Simulation summary

AgCr5S8 (P21/m) was studied in r²SCAN, where its total magnetic moment equals 0.00 μB per formula unit.